Task: estimate the r²SCAN result for LaPt2As2 (lanthanum platinum arsenide) [#129].
Answer: nearest-neighbour bond length d(Pt–As) 2.48 Å and nearest-neighbour bond length d(La–Pt) 3.31 Å

Task: estimate the r2SCAN+U result for CrNbF6 (chromium niobium fluoride) [#2].
Answer: energy separation to the next valence band of the same spin 0.26 eV

Task: estimate the PBE0 result for Pd2TeSeO6 [#8] (+1% [010] uniaxial strain).
Answer: calculated minimum direct energy gap 3.459 eV

Q: What does r²SCAN give for CuBeGaSe3 (copper beryllium gallium selenide) [#8] (calculated at 600 K)?
A: The median heat-carrier MFP is 65 nm, the median vg of heat-carrying phonons is 2.5 km/s and the median relaxation time of heat-carrying phonons is 22 ps.

Q: What does r2SCAN+rVV10 give for amorphous Al76Ti24 oxide (remark: a learned potential made the glass)?
A: The mass density (ρ) is 3.393 g/cm^3, the E is 147.106 GPa, the cation coordination number (mean) is 4.929, the average bond length is 1.850 Å and the energy of formation is -3.234 eV atom⁻¹.

Q: What does r2SCAN+DMFT at 600 K with a fixed double counting, paramagnetic give for ThMn3Ni2 [P6/mmm] (double counting: fixed, kelvin: 600)?
A: The paramagnetic DMFT band gap is 0.0 eV, the largest dynamically screened local magnetic moment along a single axis in the paramagnetic phase (DMFT) is 2.95 Bohr magnetons and the largest equal-time local moment along one axis in DMFT is 3.26 Bohr magnetons.

Q: What does r²SCAN give for V2Ru3Si [Cmmm]?
A: The calculated density is 9.20 g/cm^3, the E_hull (compound itself excluded from the hull) is 23 meV/atom, the cohesive energy (E_coh) is 6.00 eV atom⁻¹ and the density of states at the Fermi level is 0.53 per eV per atom.

Task: estimate the r²SCAN result for La12In3Sn [P4/mmm].
Answer: average volume per atom 33 A^3/atom

Task: estimate the r2SCAN+U result for ilmenite-type CuVO3 [#148].
Answer: E_hull (compound itself excluded from the hull) 16 meV/atom

Task: estimate the HSE result for La4Pd3O8 (lanthanum palladium oxide) [#139] (+0.8% (001) biaxial strain).
Answer: average volume per atom 15 A^3/atom

Task: estimate the r²SCAN result for the Na-Pd-Pt-In compound Na2PdPtIn4 [#38].
Answer: color coordinate L* 83, CIE 1976 a* coordinate 3, CIELAB b* (+ yellow, − blue) 6 and C* (CIELAB color) 7

Task: estimate the r2SCAN+U result for BaCoO2Br [#63].
Answer: calculated density 4.64 g/cm^3

Q: What does r²SCAN give for Zr4Zn2O [P4/mmm]?
A: The magnetization M is 0.0 μ_B/atom.

Task: estimate the r²SCAN result for CuNbSe2 (copper niobium selenide) [#11].
Answer: unscreened free-carrier plasma energy ħω_p 1.99 eV, lowest principal unscreened plasma frequency 1.45 eV, lowest plasmon energy 20.04 eV, opaque-surface solar absorptance α_sol 64 %, visible light transmittance of a 10 nm film 43 % and hyperbolic window width 0.00 eV

Q: What does r²SCAN give for the Th-Ir-Zn compound ThIr2Zn2 [#123]?
A: The N(EF) is 0.38 per eV per atom.

Task: estimate the r²SCAN result for Ni4As (nickel arsenide) [#87].
Answer: interband contribution to ε2 at 0.5 eV 79, interband contribution to ε2 at 0.75 eV 47, interband contribution to ε2 at 1 eV 35, interband contribution to ε2 at 1.25 eV 29, interband contribution to ε2 at 1.5 eV 23 and interband contribution to ε2 at 2 eV 15

Q: What does r²SCAN give for the Ca-Y-Pt-Zn compound CaYPtZn [#38]?
A: The reflectance trough wavelength is 480 nm and the reflectivity at the dip wavelength is 45 %.

Task: estimate the r²SCAN result for La(SH)2Br [#11].
Answer: modulus of elasticity in shear 15.8 GPa, E 40.4 GPa, Poisson coefficient 0.28, calculated density 3.81 g/cm^3, incompressibility K 28.7 GPa and universal anisotropy index (5G_V/GR + KV/KR − 6) 0.85

Q: What does r2SCAN+rVV10 give for Sr2MoO5 (strontium molybdenum oxide) [#14]?
A: The calculated smallest direct gap is 2.22 eV.

Task: estimate the r²SCAN result for HgHF3 [#14].
Answer: calculated smallest direct gap 2.25 eV and calculated band gap with SOC 1.99 eV

Task: estimate the r²SCAN result for BaRhGe3 (barium rhodium germanide) [#107].
Answer: unscreened free-carrier plasma energy ħω_p 3.98 eV, lowest principal unscreened plasma frequency 3.84 eV, −ε1/ε2 at 633 nm 0.46, opaque-surface solar absorptance α_sol 40 %, visible light transmittance of a 10 nm film 40 % and average interband ε₂ between 800 and 2500 nm 47

Task: estimate the r²SCAN result for CdLuAsS [#160] (using the CdInAsS cell parameters).
Answer: lowest ω_opt(Γ) (< 0 if imaginary) 23.93 1/cm

Q: What does r2SCAN shifted to the HSE06 gap give for Na2NpSnS4 (sodium neptunium tin sulfide) [#10]?
A: The calculated absorption threshold measured from the band-gap energy is 0.16 eV, the energy at which direct absorption first reaches 10 per micrometre is 3.15 eV, the α_dir(589 nm) is 3.5 per μm and the ideal solar cell efficiency for a 0.5 μm thick absorber with direct absorption only is 27.8 %.

Q: What does r2SCAN+rVV10 give for BaTe3O8 [#84]?
A: The maximum acousto-optic figure of merit M2 for longitudinal waves is 9.60 10⁻¹⁵ s³/kg, the highest value of the Brillouin figure n⁷p²/(ρv) is 94.9 10⁻⁹ m² s/kg, the pressure derivative of the average refractive index (dn/dP) is 2.12 10⁻³ per GPa and the maximum stress-optic coefficient is 10.08 per TPa.